| crystal | space group | method | result |
|---|---|---|---|
| LiMnV(PO4)3 | P-1 | r2SCAN+U | manganese 3d occupation number per atom 4.8; VBM-referenced center of mass of the occupied Mn 3d partial DOS -3.47 eV; vanadium 3d occupation number per atom 2.8; VBM-referenced center of mass of the occupied V 3d partial DOS -4.89 eV; phosphorus 3p occupation number per atom 1.0; VBM-referenced center of mass of the occupied P 3p partial DOS -5.69 eV |
| C4H8N3O3P | P21 | r2SCAN+rVV10 | carbon 2p occupation number per atom 2.5; VBM-referenced center of mass of the occupied C 2p partial DOS -5.43 eV; hydrogen 1s occupation number per atom 0.6; VBM-referenced center of mass of the occupied H 1s partial DOS -6.38 eV; phosphorus 3p occupation number per atom 1.5; VBM-referenced center of mass of the occupied P 3p partial DOS -5.57 eV |
| Sc4GaSiO | Cmcm, orthorhombic | r2SCAN meta-GGA | scandium 3d occupation number per atom 1.7; Sc 3d-band center vs. EF (occupied states) -2.30 eV; gallium 4s occupation number per atom 1.3; Ga 4s-band center vs. EF (occupied states) -6.45 eV; gallium 4p occupation number per atom 2.8; Ga 4p-band center vs. EF (occupied states) -1.75 eV |
| CsHP2O6 | P-1 | r2SCAN meta-GGA | cesium 5p occupation number per atom 6.0; VBM-referenced center of mass of the occupied Cs 5p partial DOS -5.12 eV; hydrogen 1s occupation number per atom 0.4; VBM-referenced center of mass of the occupied H 1s partial DOS -7.72 eV; phosphorus 3p occupation number per atom 1.2; VBM-referenced center of mass of the occupied P 3p partial DOS -5.46 eV |
| Cs2Mn3InF12 | R-3m, rhombohedral | r2SCAN+U | indium 5p occupation number per atom 0.5; In 5p-band center vs. EF (occupied states) -5.86 eV; fluorine 2p occupation number per atom 5.7; F 2p-band center vs. EF (occupied states) -4.94 eV |
| C7H3OClF2 | P-1 | r2SCAN+rVV10 | carbon 2p occupation number per atom 2.6; VBM-referenced center of mass of the occupied C 2p partial DOS -5.01 eV; hydrogen 1s occupation number per atom 0.7; VBM-referenced center of mass of the occupied H 1s partial DOS -5.47 eV; oxygen 2p occupation number per atom 4.5; VBM-referenced center of mass of the occupied O 2p partial DOS -3.85 eV |
| CaMgCu | P-62m, hexagonal | r2SCAN meta-GGA | copper 3d occupation number per atom 9.9; Cu 3d-band center vs. EF (occupied states) -2.98 eV |
| C9H19BN4O5 | Cc, monoclinic | r2SCAN+rVV10 | oxygen 2p occupation number per atom 4.7; VBM-referenced center of mass of the occupied O 2p partial DOS -4.04 eV; nitrogen 2p occupation number per atom 3.1; VBM-referenced center of mass of the occupied N 2p partial DOS -5.50 eV |
| HfNb | P21/m | r2SCAN meta-GGA | hafnium 5d occupation number per atom 3.0; Hf 5d-band center vs. EF (occupied states) -1.59 eV; niobium 4d occupation number per atom 4.3; Nb 4d-band center vs. EF (occupied states) -1.52 eV |
| Cs4K3NaF8 | R-3m | r2SCAN meta-GGA | cesium 5p occupation number per atom 5.9; VBM-referenced center of mass of the occupied Cs 5p partial DOS -5.40 eV; potassium 3p occupation number per atom 6.0; VBM-referenced center of mass of the occupied K 3p partial DOS -9.89 eV; fluorine 2p occupation number per atom 5.8; VBM-referenced center of mass of the occupied F 2p partial DOS -0.42 eV |
| PdAl6Si2 | P-62m, hexagonal | r2SCAN meta-GGA | palladium 4d occupation number per atom 9.3; Pd 4d-band center vs. EF (occupied states) -5.23 eV; aluminum 3p occupation number per atom 1.9; Al 3p-band center vs. EF (occupied states) -5.02 eV; silicon 3p occupation number per atom 3.1; Si 3p-band center vs. EF (occupied states) -4.18 eV |
| Rb2PtI2Cl4 | I4/mmm, tetragonal | r2SCAN+rVV10 | rubidium 4p occupation number per atom 6.0; VBM-referenced center of mass of the occupied Rb 4p partial DOS -9.67 eV; platinum 5d occupation number per atom 8.3; VBM-referenced center of mass of the occupied Pt 5d partial DOS -3.67 eV; iodine 5p occupation number per atom 5.3; VBM-referenced center of mass of the occupied I 5p partial DOS -1.18 eV |
| lonsdaleite-type tin | - | r2SCAN meta-GGA | tin 5s occupation number per atom 1.4; Sn 5s-band center vs. EF (occupied states) -7.90 eV; tin 5p occupation number per atom 2.6; Sn 5p-band center vs. EF (occupied states) -3.03 eV |
| AuAsP2O8 | C2/m | r2SCAN meta-GGA | gold 5d occupation number per atom 9.6; VBM-referenced center of mass of the occupied Au 5d partial DOS -0.78 eV; arsenic 4s occupation number per atom 0.6; VBM-referenced center of mass of the occupied As 4s partial DOS -13.43 eV; arsenic 4p occupation number per atom 1.2; VBM-referenced center of mass of the occupied As 4p partial DOS -9.58 eV |
| C17H10BrNO3 | P-1, triclinic | r2SCAN+rVV10 | carbon 2p occupation number per atom 2.7; VBM-referenced center of mass of the occupied C 2p partial DOS -5.32 eV; hydrogen 1s occupation number per atom 0.7; VBM-referenced center of mass of the occupied H 1s partial DOS -6.06 eV; oxygen 2p occupation number per atom 4.4; VBM-referenced center of mass of the occupied O 2p partial DOS -4.81 eV |
| Rb2MgBr4 | I4/mmm | r2SCAN+rVV10 | rubidium 4p occupation number per atom 6.0; VBM-referenced center of mass of the occupied Rb 4p partial DOS -9.15 eV; bromine 4p occupation number per atom 5.8; VBM-referenced center of mass of the occupied Br 4p partial DOS -1.13 eV |
| Ca3Ga2Ge2 | Immm, orthorhombic | r2SCAN meta-GGA | gallium 4s occupation number per atom 1.1; Ga 4s-band center vs. EF (occupied states) -7.13 eV; gallium 4p occupation number per atom 2.6; Ga 4p-band center vs. EF (occupied states) -3.07 eV; germanium 4s occupation number per atom 1.5; Ge 4s-band center vs. EF (occupied states) -8.52 eV |
| MgSn2Se4 | C2, monoclinic | r2SCAN+rVV10 | tin 5s occupation number per atom 1.6; VBM-referenced center of mass of the occupied Sn 5s partial DOS -6.80 eV; tin 5p occupation number per atom 1.9; selenium 4p occupation number per atom 4.7; VBM-referenced center of mass of the occupied Se 4p partial DOS -2.72 eV |
| Au4AlGe | C2/c, monoclinic | r2SCAN meta-GGA | germanium 4p occupation number per atom 2.7; Ge 4p-band center vs. EF (occupied states) -3.96 eV |
| Ag3(AsF6)F6 | P-1, triclinic | r2SCAN meta-GGA | fluorine 2p occupation number per atom 5.6; VBM-referenced center of mass of the occupied F 2p partial DOS -3.63 eV |
| Cs3Cu2SnBr9 | P-3m1, trigonal | r2SCAN+rVV10 | tin 5p occupation number per atom 1.8; bromine 4p occupation number per atom 5.5; Br 4p-band center vs. EF (occupied states) -2.71 eV |
| Mg3Rh3In2 | Pmmm | r2SCAN meta-GGA | rhodium 4d occupation number per atom 8.7; Rh 4d-band center vs. EF (occupied states) -2.25 eV; indium 5s occupation number per atom 1.2; In 5s-band center vs. EF (occupied states) -6.57 eV; indium 5p occupation number per atom 2.6; In 5p-band center vs. EF (occupied states) -3.35 eV |
| NaLi2Sb3S6 | C2/m, monoclinic | r2SCAN meta-GGA | antimony 5s occupation number per atom 1.9; VBM-referenced center of mass of the occupied Sb 5s partial DOS -8.12 eV; antimony 5p occupation number per atom 2.3; sulfur 3p occupation number per atom 4.8; VBM-referenced center of mass of the occupied S 3p partial DOS -2.81 eV |
| W3MnB4 | Pmm2, orthorhombic | r2SCAN meta-GGA | tungsten 5d occupation number per atom 4.9; W 5d-band center vs. EF (occupied states) -4.25 eV; manganese 3d occupation number per atom 5.7; Mn 3d-band center vs. EF (occupied states) -2.99 eV; boron 2p occupation number per atom 2.6; B 2p-band center vs. EF (occupied states) -5.91 eV |
| C6H12N2O4Pd | P-1 | r2SCAN+rVV10 | carbon 2p occupation number per atom 2.6; VBM-referenced center of mass of the occupied C 2p partial DOS -5.26 eV; oxygen 2p occupation number per atom 4.7; VBM-referenced center of mass of the occupied O 2p partial DOS -3.34 eV |
| CoSF | P2/m, monoclinic | r2SCAN meta-GGA | cobalt 3d occupation number per atom 7.4; VBM-referenced center of mass of the occupied Co 3d partial DOS -1.89 eV; sulfur 3p occupation number per atom 4.2; VBM-referenced center of mass of the occupied S 3p partial DOS -4.28 eV; fluorine 2p occupation number per atom 5.7; VBM-referenced center of mass of the occupied F 2p partial DOS -5.30 eV |
| GeB2S4 | Cccm, orthorhombic | r2SCAN meta-GGA | germanium 4s occupation number per atom 2.0; VBM-referenced center of mass of the occupied Ge 4s partial DOS -6.73 eV; germanium 4p occupation number per atom 1.7; boron 2p occupation number per atom 2.3; sulfur 3p occupation number per atom 4.3; VBM-referenced center of mass of the occupied S 3p partial DOS -3.29 eV |
| Rb2Ag2PaSe4 | C2/m | r2SCAN+rVV10 | rubidium 4p occupation number per atom 6.0; VBM-referenced center of mass of the occupied Rb 4p partial DOS -11.93 eV; silver 4d occupation number per atom 9.8; VBM-referenced center of mass of the occupied Ag 4d partial DOS -4.58 eV; protactinium 6d occupation number per atom 2.4; protactinium 5f occupation number per atom 1.9 |
| zirconium magnesium molybdate (MgZrMo3O12) | Pna21, orthorhombic | r2SCAN meta-GGA | zirconium 4d occupation number per atom 1.6; VBM-referenced center of mass of the occupied Zr 4d partial DOS -3.05 eV; molybdenum 4d occupation number per atom 3.4; VBM-referenced center of mass of the occupied Mo 4d partial DOS -3.52 eV; oxygen 2p occupation number per atom 4.8; VBM-referenced center of mass of the occupied O 2p partial DOS -1.85 eV |
| GdPdSi | Pmmn, orthorhombic | r2SCAN meta-GGA | gadolinium 5d occupation number per atom 2.1; Gd 5d-band center vs. EF (occupied states) -2.78 eV; gadolinium 4f occupation number per atom 7.1; Gd 4f-band center vs. EF (occupied states) -5.27 eV; palladium 4d occupation number per atom 9.2; Pd 4d-band center vs. EF (occupied states) -3.69 eV |
| C7H3Br2NO5 | P21/c, monoclinic | r2SCAN+rVV10 | carbon 2p occupation number per atom 2.4; VBM-referenced center of mass of the occupied C 2p partial DOS -5.59 eV; hydrogen 1s occupation number per atom 0.5; VBM-referenced center of mass of the occupied H 1s partial DOS -7.49 eV; oxygen 2p occupation number per atom 4.5; VBM-referenced center of mass of the occupied O 2p partial DOS -4.55 eV |
| YAuAl2 | Cmcm, orthorhombic | r2SCAN meta-GGA | yttrium 4d occupation number per atom 2.3; Y 4d-band center vs. EF (occupied states) -2.78 eV; gold 5d occupation number per atom 9.5; Au 5d-band center vs. EF (occupied states) -6.11 eV; aluminum 3p occupation number per atom 2.4; Al 3p-band center vs. EF (occupied states) -3.52 eV |